In5GaN2As4 in Cm | PBEsol | unit cell volume: 540.0 Å³ | number of atoms in the cell: 24
WAs in Pnma | PET-OMat-S (machine-learned potential) | unit cell volume: 132.6 Å³ | number of formula units Z: 4
AgPt2O6 in P42/mnm | r2SCAN | volume of the unit cell (18 atoms): 201.8 Å³
ScRuGe2 in Fm-3m | SevenNet-0 (machine-learned potential) | volume of the conventional unit cell: 252.9 Å³ | number of formula units Z: 4
Zr2Ta3Os3Ir2 in Immm | PBE | cell volume: 345.4 Å³ | number of atoms in the cell: 20
PtSeCl in P4_2/mmc | r2SCAN | cell volume V (12 atoms): 281.9 Å³
Pd6Te in R-3m | r2SCAN | conventional cell volume (hexagonal axes, Z = 3): 333.9 Å³ | volume per atom: 15.90 Å³
Ca2TiF6 in I4/mmm | r2SCAN | volume of the unit cell: 227.9 Å³ | number of atoms in the cell: 18
Dy6ZnTiO12 in Cm | r2SCAN | volume of the unit cell (40 atoms): 532.0 Å³
Sr3Ca12Zn in P4/mmm | r2SCAN | unit cell volume: 682.2 Å³ | number of atoms in the cell: 16
In6NbSbTe4 in C2/m | HSE06 | volume of the unit cell: 688.2 Å³ | number of formula units Z: 2
VOF in Pmn21 | r2SCAN+U | unit-cell volume: 198.0 Å³ | number of atoms in the cell: 18
Ba2TiPoO6 in R-3 | r2SCAN | unit-cell volume (hexagonal axes, Z = 3): 443.1 Å³
Au2HgSiSSe3 in Cm | PBEsol (remark: doubtful: it relaxed to a cell whose proportions differ from the given one's by over 8%) | unit-cell volume (Z = 2): 377.9 Å³
EuCd2P2 in P-3m1 | LDA | volume of the conventional unit cell (Z = 1): 106.1 Å³
Sr6GaN5 in P6_3/mcm | PBE | unit cell volume: 509.6 Å³ | number of formula units Z: 2
Rh3Ag4 in I4/mmm | PBEsol | unit-cell volume (Z = 2): 213.7 Å³
Ba2ZnO3 in Pnma | r2SCAN+D3(BJ)-ATM | cell volume V: 407.0 Å³ | number of formula units Z: 4
ordered CaZnSe0.5S1.5 in C2 | PBEsol | unit-cell volume: 354.3 Å³ | number of atoms in the cell: 16 | volume per atom: 22.14 Å³
Ga3PAs2 in Cc | MACE-MPA-0 (machine-learned potential) | conventional cell volume (24 atoms): 543.2 Å³ | volume per atom: 22.63 Å³
wurtzite zinc telluride | PBE | cell volume V (Z = 2): 118.1 Å³
CaBe2(BO3)2 in C2/c | r2SCAN | cell volume V (Z = 4): 416.7 Å³
Ba4Sb6Te9S4 in C2/m | r2SCAN | volume of the conventional unit cell (46 atoms): 1678 Å³
RbPtOsO6 in Imma | r2SCAN | conventional cell volume: 511.2 Å³ | number of formula units Z: 4